| Crystal | Space group | Method | Result |
|---|---|---|---|
| ZnPtNi | Cm | r2SCAN meta-GGA | avg. Bader charge (Ni) 0.17 e; avg. Bader charge (Pt) -0.74 e; avg. Bader charge (Zn) 0.57 e |
| Ti3RhSe6 | R-3 | r2SCAN meta-GGA | avg. Bader charge (Rh) 0.25 e; avg. Bader charge (Ti) 1.63 e; avg. Bader charge (Se) -0.85 e |
| Mo2CaO4 | Pmmn | r2SCAN+U | avg. Bader charge (Ca) 1.61 e; avg. Bader charge (Mo) 1.86 e; avg. Bader charge (O) -1.33 e |
| C19H12N2O2 | C2221 | r2SCAN+rVV10 | avg. Bader charge (C) 0.21 e; avg. Bader charge (H) 0.08 e; avg. Bader charge (O) -1.20 e; avg. Bader charge (N) -1.27 e |
| ThLiRbO3 | Cmcm | r2SCAN meta-GGA | avg. Bader charge (Rb) 0.84 e; avg. Bader charge (Li) 0.87 e; avg. Bader charge (Th) 2.64 e; avg. Bader charge (O) -1.45 e |
| V2NpK3Se6 | C2/m | r2SCAN+rVV10 | avg. Bader charge (K) 0.78 e; avg. Bader charge (Np) 1.86 e; avg. Bader charge (V) 1.37 e; avg. Bader charge (Se) -1.16 e |
| BaP10 | Cmc21 | r2SCAN meta-GGA | avg. Bader charge (Ba) 1.49 e; avg. Bader charge (P) -0.15 e |
| hexagonal Laves phase Be2W | - | r2SCAN meta-GGA | avg. Bader charge (W) -1.62 e; avg. Bader charge (Be) 0.81 e |
| In2Cu2Ti3 | Cmmm | r2SCAN meta-GGA | avg. Bader charge (Ti) 1.09 e; avg. Bader charge (Cu) -0.79 e; avg. Bader charge (In) -0.85 e |
| Co2SrSi2 | Fddd | r2SCAN meta-GGA | avg. Bader charge (Sr) 1.40 e; avg. Bader charge (Co) -0.75 e; avg. Bader charge (Si) 0.05 e |
| NpRbCsS3 | C2/c | r2SCAN+rVV10 | avg. Bader charge (Cs) 0.83 e; avg. Bader charge (Rb) 0.80 e; avg. Bader charge (Np) 1.97 e; avg. Bader charge (S) -1.20 e |
| Tb2SrSe4 | Pnma | r2SCAN+rVV10 | avg. Bader charge (Sr) 1.54 e; avg. Bader charge (Tb) 1.89 e; avg. Bader charge (Se) -1.33 e |
| Au2Pd5Mg2 | C2/m | r2SCAN meta-GGA | avg. Bader charge (Mg) 1.62 e; avg. Bader charge (Pd) -0.38 e; avg. Bader charge (Au) -0.66 e |
| Be(OH)2 | P212121 | r2SCAN meta-GGA | avg. Bader charge (Be) 1.76 e; avg. Bader charge (O) -1.49 e; avg. Bader charge (H) 0.61 e |
| Al3PdBa | I4mm | r2SCAN meta-GGA | avg. Bader charge (Ba) 1.18 e; avg. Bader charge (Pd) -2.19 e; avg. Bader charge (Al) 0.34 e |
| LaRu2Zn2B | P4/mmm | r2SCAN meta-GGA | avg. Bader charge (La) 1.57 e; avg. Bader charge (Ru) -0.43 e; avg. Bader charge (Zn) -0.13 e; avg. Bader charge (B) -0.46 e |
| RhMoP | Pnma | r2SCAN meta-GGA | avg. Bader charge (Mo) 0.86 e; avg. Bader charge (Rh) -0.37 e; avg. Bader charge (P) -0.49 e |
| Bi2PdSr2 | C2/m | r2SCAN+rVV10 | avg. Bader charge (Sr) 1.36 e; avg. Bader charge (Pd) -0.85 e; avg. Bader charge (Bi) -0.93 e |
| sanguite (CuKCl3) | - | r2SCAN+U+rVV10 | avg. Bader charge (K) 0.86 e; avg. Bader charge (Cu) 1.00 e; avg. Bader charge (Cl) -0.62 e |
| Ca2Ni2In | Immm | r2SCAN meta-GGA | avg. Bader charge (Ca) 1.30 e; avg. Bader charge (Ni) -0.99 e; avg. Bader charge (In) -0.62 e |
| Nb3SiS6 | P6322 | r2SCAN meta-GGA | avg. Bader charge (Nb) 1.53 e; avg. Bader charge (Si) 1.44 e; avg. Bader charge (S) -1.00 e |
| CsHBrF | Pm | r2SCAN+rVV10 | avg. Bader charge (Cs) 0.88 e; avg. Bader charge (H) 0.67 e; avg. Bader charge (Br) -0.75 e; avg. Bader charge (F) -0.80 e |
| Au3Ba4 | R-3m | r2SCAN meta-GGA | avg. Bader charge (Ba) 1.13 e; avg. Bader charge (Au) -1.51 e |
| SmPrCs2Se4 | P2/m | r2SCAN+rVV10 | avg. Bader charge (Cs) 0.77 e; avg. Bader charge (Pr) 1.90 e; avg. Bader charge (Sm) 1.89 e; avg. Bader charge (Se) -1.33 e |